Formula & Symmetry & System & Functional & Remark & Result \\
\hline
barium calcium indium oxide BaCa2In6O12 & P-6 & electrons in the conduction band & r²SCAN + spin-orbit coupling & - & Seebeck coefficient at 600 K and a carrier concentration of 1e+18 cm⁻³ -419 μV K⁻¹; Seebeck coefficient at 600 K and a carrier concentration of 1e+19 cm⁻³ -227 μV K⁻¹; Seebeck coefficient at 600 K and a carrier concentration of 1e+20 cm⁻³ -78 μV K⁻¹ \\
NaTlO2 & R-3m & electrons & r²SCAN + spin-orbit coupling & The undoped crystal's own electrons and holes change the coefficient by 10 μV/K or more up to 10¹⁸ per cm³ at 900 K, and the second set's often at heavier doping and lower temperature too. Those values hang on the gap, and on giving electrons and holes the same relaxation time. r2SCAN usually makes a gap too narrow. HSE06 gives these bands a gap of 1.80 eV & Seebeck coefficient at 600 K and a carrier concentration of 1e+18 cm⁻³ -414 μV K⁻¹; Seebeck coefficient at 600 K and a carrier concentration of 1e+19 cm⁻³ -223 μV K⁻¹; Seebeck coefficient at 600 K and a carrier concentration of 1e+20 cm⁻³ -77 μV K⁻¹ \\
SnTe & R3m & holes & HSE06 + spin-orbit coupling & - & Seebeck coefficient at 600 K and a carrier concentration of 1e+19 cm⁻³ 239 μV K⁻¹; Seebeck coefficient at 600 K and a carrier concentration of 1e+20 cm⁻³ 144 μV K⁻¹; Seebeck coefficient at 600 K and a carrier concentration of 1e+21 cm⁻³ 68 μV K⁻¹ \\
GaAlP2S8 & P222 & holes & r²SCAN + spin-orbit coupling & - & Seebeck coefficient at 600 K and a carrier concentration of 1e+18 cm⁻³ 686 μV K⁻¹; Seebeck coefficient at 600 K and a carrier concentration of 1e+19 cm⁻³ 488 μV K⁻¹; Seebeck coefficient at 600 K and a carrier concentration of 1e+20 cm⁻³ 293 μV K⁻¹; Seebeck coefficient at 600 K and a carrier concentration of 1e+21 cm⁻³ 118 μV K⁻¹ \\
CuInGeSe4 & I-4 & hole carriers & r²SCAN + spin-orbit coupling & The undoped crystal's own electrons and holes change the coefficient by 10 μV/K or more up to 10¹⁸ per cm³ at 900 K, and the second set's often at heavier doping and lower temperature too. Those values hang on the gap, and on giving electrons and holes the same relaxation time. r2SCAN usually makes a gap too narrow. HSE06 gives these bands a gap of 1.64 eV & Seebeck coefficient at 600 K and a carrier concentration of 1e+18 cm⁻³ 680 μV K⁻¹; Seebeck coefficient at 600 K and a carrier concentration of 1e+19 cm⁻³ 484 μV K⁻¹; Seebeck coefficient at 600 K and a carrier concentration of 1e+20 cm⁻³ 299 μV K⁻¹; Seebeck coefficient at 600 K and a carrier concentration of 1e+21 cm⁻³ 148 μV K⁻¹ \\
Cu2Ga2SeS3 & C2 & holes & HSE06 + spin-orbit coupling & - & Seebeck coefficient at 600 K and a carrier concentration of 1e+18 cm⁻³ 644 μV K⁻¹; Seebeck coefficient at 600 K and a carrier concentration of 1e+19 cm⁻³ 448 μV K⁻¹; Seebeck coefficient at 600 K and a carrier concentration of 1e+20 cm⁻³ 266 μV K⁻¹; Seebeck coefficient at 600 K and a carrier concentration of 1e+21 cm⁻³ 124 μV K⁻¹ \\
Sr4SbNTe & Cmcm & holes & r²SCAN + spin-orbit coupling & The undoped crystal's own electrons and holes change the coefficient by 10 μV/K or more up to 10¹⁹ per cm³ at 900 K, and the second set's often at heavier doping and lower temperature too. Those values hang on the gap, and on giving electrons and holes the same relaxation time. r2SCAN usually makes a gap too narrow. HSE06 gives these bands a gap of 1.09 eV & Seebeck coefficient at 600 K and a carrier concentration of 1e+18 cm⁻³ 581 μV K⁻¹; Seebeck coefficient at 600 K and a carrier concentration of 1e+19 cm⁻³ 389 μV K⁻¹; Seebeck coefficient at 600 K and a carrier concentration of 1e+20 cm⁻³ 208 μV K⁻¹; Seebeck coefficient at 600 K and a carrier concentration of 1e+21 cm⁻³ 76 μV K⁻¹ \\
LiHSO4 & P21/c & holes & HSE06 + spin-orbit coupling & The holes are so heavy that they may hop rather than move in bands, which the calculation assumes & Seebeck coefficient at 600 K and a carrier concentration of 1e+18 cm⁻³ 862 μV K⁻¹; Seebeck coefficient at 600 K and a carrier concentration of 1e+19 cm⁻³ 664 μV K⁻¹; Seebeck coefficient at 600 K and a carrier concentration of 1e+20 cm⁻³ 466 μV K⁻¹; Seebeck coefficient at 600 K and a carrier concentration of 1e+21 cm⁻³ 268 μV K⁻¹ \\
Ba2AuSb & Fm-3m & holes & r²SCAN + spin-orbit coupling & The undoped crystal's own electrons and holes change the coefficient by 10 μV/K or more up to 10¹⁹ per cm³ at 900 K, and the second set's often at heavier doping and lower temperature too. Those values hang on the gap, and on giving electrons and holes the same relaxation time. r2SCAN usually makes a gap too narrow. HSE06 gives these bands a gap of 0.90 eV & Seebeck coefficient at 600 K and a carrier concentration of 1e+18 cm⁻³ 634 μV K⁻¹; Seebeck coefficient at 600 K and a carrier concentration of 1e+19 cm⁻³ 440 μV K⁻¹; Seebeck coefficient at 600 K and a carrier concentration of 1e+20 cm⁻³ 252 μV K⁻¹; Seebeck coefficient at 600 K and a carrier concentration of 1e+21 cm⁻³ 108 μV K⁻¹ \\
AgVTeO6 & P-31c & hole carriers & r²SCAN + spin-orbit coupling & The undoped crystal's own electrons and holes change the coefficient by 10 μV/K or more up to 10¹⁹ per cm³ at 300 K, up to 10²⁰ at 600 K and up to 10²¹ at 900 K, and the second set's often at heavier doping and lower temperature too. Those values, of which some even have their sign reversed, hang on the gap, and on giving electrons and holes the same relaxation time. r2SCAN usually makes a gap too narrow. HSE06 gives these bands a gap of 1.08 eV & Seebeck coefficient at 600 K and a carrier concentration of 1e+18 cm⁻³ -59 μV K⁻¹; Seebeck coefficient at 600 K and a carrier concentration of 1e+19 cm⁻³ -43 μV K⁻¹; Seebeck coefficient at 600 K and a carrier concentration of 1e+20 cm⁻³ 109 μV K⁻¹; Seebeck coefficient at 600 K and a carrier concentration of 1e+21 cm⁻³ 152 μV K⁻¹ \\
PbFCl-type lanthanum oxychloride & - & hole carriers & r²SCAN + spin-orbit coupling & - & Seebeck coefficient at 600 K and a carrier concentration of 1e+18 cm⁻³ 824 μV K⁻¹; Seebeck coefficient at 600 K and a carrier concentration of 1e+19 cm⁻³ 626 μV K⁻¹; Seebeck coefficient at 600 K and a carrier concentration of 1e+20 cm⁻³ 429 μV K⁻¹; Seebeck coefficient at 600 K and a carrier concentration of 1e+21 cm⁻³ 236 μV K⁻¹ \\
cadmium aluminum oxide CdAl4O7 & C2/c & hole carriers & r²SCAN + spin-orbit coupling & - & Seebeck coefficient at 600 K and a carrier concentration of 1e+18 cm⁻³ 721 μV K⁻¹; Seebeck coefficient at 600 K and a carrier concentration of 1e+19 cm⁻³ 522 μV K⁻¹; Seebeck coefficient at 600 K and a carrier concentration of 1e+20 cm⁻³ 323 μV K⁻¹; Seebeck coefficient at 600 K and a carrier concentration of 1e+21 cm⁻³ 111 μV K⁻¹ \\